Calculated properties

Ce3Ni13B2 [No. 191]; r2SCAN; density 8.75 g/cm³; energy above competing phases 4 meV/atom; cohesive energy 5.09 eV/atom; states at Fermi level 0.88 per eV per atom
LiRhGe [P4/nmm]; r2SCAN; density 6.03 g/cm³; energy above competing phases -15 meV/atom; states at Fermi level 0.21 per eV per atom